Calculations on Nb4SiTe4 (Pbam) with r2SCAN yield a mass per unit volume of 5.99 g/cm3, a formation energy ΔE<sub>cp</sub> relative to the most competing phases of -122 meV per atom, a cohesive energy of the solid of 5.11 eV/atom and a density of states at the Fermi energy of 0.13 per eV per atom.
With r2SCAN, we obtain for Sc<sub>2</sub>Li<sub>2</sub>CS<sub>2</sub> (R-3m, #166) a mass per unit volume of 2.89 g/cm3, a formation energy ΔE<sub>cp</sub> relative to the most competing phases of 88 meV per atom and a cohesive energy of the solid of 4.98 eV/atom.
With r2SCAN+U, we obtain for TlCoCl3 (P63/mmc) a mass per unit volume of 4.96 g/cm3 and a formation energy ΔE<sub>cp</sub> relative to the most competing phases of 14 meV per atom.
Calculations on LuNaO<sub>2</sub> (R-3m, #166) with r2SCAN yield a mass per unit volume of 7.28 g/cm3 and a cohesive energy of the solid of 5.81 eV/atom.
With r2SCAN+rVV10, we obtain for CsSr2Br4Cl (I4/mcm) a mass per unit volume of 4.21 g/cm3, a formation energy ΔE<sub>cp</sub> relative to the most competing phases of 25 meV per atom and a cohesive energy of the solid of 3.92 eV/atom.
Calculations on HgSr<sub>2</sub>As<sub>2</sub> (Cmc2<sub>1</sub>, #36) with r2SCAN+rVV10 yield a mass per unit volume of 6.15 g/cm3, a formation energy ΔE<sub>cp</sub> relative to the most competing phases of -35 meV per atom and a cohesive energy of the solid of 3.22 eV/atom.
Calculations on NaPt3B2 (P6/mmm) with r2SCAN yield a mass per unit volume of 12.42 g/cm3, a cohesive energy of the solid of 5.42 eV/atom and a density of states at the Fermi energy of 0.232 per eV per atom.
Calculations on BiSbTeS2 (Pnma) with r2SCAN+rVV10 yield a mass per unit volume of 5.81 g/cm3, a formation energy ΔE<sub>cp</sub> relative to the most competing phases of 42 meV per atom and a cohesive energy of the solid of 3.09 eV/atom.